Calculated properties

| Compound | Symmetry | Method | Remark | Result |
|---|---|---|---|---|
| MgCdZn2Te3S | Cm, no. 8 | PBEsol | - | conventional cell volume 448.7 Å³; number of formula units Z 2 |
| TlGePS | Pmn21 | r2SCAN+rVV10 | - | conventional cell volume 199.3 Å³; number of formula units Z 2 |
| K4CdAsP | R3m, no. 160 | r2SCAN+D3(BJ) | - | conventional cell volume (hexagonal axes, 21 atoms) 761.1 Å³ |
| TaNbTi | Imma, no. 74 | PBEsol | - | conventional cell volume 207.3 Å³; number of formula units Z 4; volume per atom 17.27 Å³ |
| WMoAl10 | P312, no. 149 | r²SCAN | - | conventional cell volume 181.0 Å³; number of formula units Z 1; volume per atom 15.08 Å³ |
| Sr2GdMoO6 | P2_1/c, no. 14 | PBE+U | - | conventional cell volume 291.8 Å³; number of formula units Z 2; volume per atom 14.59 Å³ |
| Lu2NiZn | Fm-3m, no. 225 | BLYP | - | conventional cell volume 326.8 Å³; number of formula units Z 4 |
| AlB3N4 | Cm, no. 8 | GFN1-xTB (tight binding) | doubtful: it relaxed to a cell whose proportions differ from the given one's by over 8% | conventional cell volume (Z = 2) 150.8 Å³ |
| Zr6CuSn | Pm-3, no. 200 | OFR2 | - | conventional cell volume (8 atoms) 165.9 Å³ |
| PdMoTe4 | P-3m1, no. 164 | LDA | - | conventional cell volume 146.7 Å³; number of formula units Z 1 |
| Au2AgNiIn2 | C2, no. 5 | PBEsol | - | conventional cell volume (Z = 2) 213.7 Å³ |
| Ga4SbAs3 | P-43m, no. 215 | PBE | - | conventional cell volume 202.2 Å³; number of formula units Z 1; volume per atom 25.28 Å³ |
| CaYCu3 | Cmcm, no. 63 | r²SCAN | - | conventional cell volume 408.6 Å³; number of atoms in the cell 20 |
| Hf2Mo | C2/m, no. 12 | PET-OMat-S (machine-learned potential) | - | conventional cell volume 120.0 Å³; number of atoms in the cell 6; volume per atom 20.01 Å³ |
| MoP | I41md | CHGNet 0.3.0 (machine-learned potential) | - | conventional cell volume 116.5 Å³; number of formula units Z 4 |
| V2SiP2S2 | P-6m2, no. 187 | r²SCAN | - | conventional cell volume 114.4 Å³; number of formula units Z 1 |
| TiTaRu2 | P4/mmm, no. 123 | r²SCAN | - | conventional cell volume 60.11 Å³; number of atoms in the cell 4 |
| Zr7TiN8 | Fm-3m | r²SCAN | - | conventional cell volume 753.3 Å³; number of atoms in the cell 64 |
| TaAsO5 | C2, no. 5 | r²SCAN | - | conventional cell volume (28 atoms) 422.5 Å³ |
| Cd4Se3S | Amm2, no. 38 | MACE-MPA-0 (machine-learned potential) | - | conventional cell volume (16 atoms) 490.0 Å³ |
| Zr5Co2In4 | Pbam, no. 55 | r²SCAN | - | conventional cell volume 434.9 Å³; number of formula units Z 2; volume per atom 19.77 Å³ |
| stibnite antimony trisulfide | Pnma, no. 62 | r²SCAN | - | conventional cell volume (20 atoms) 520.0 Å³ |
| HfV | Pm-3m, no. 221 | PET-OMat-S (machine-learned potential) | - | conventional cell volume (Z = 1) 36.74 Å³; volume per atom 18.37 Å³ |
| Zr3N4 (zirconium(IV) nitride) | I-43d, no. 220 | PBEsol | - | conventional cell volume 436.7 Å³; number of atoms in the cell 28 |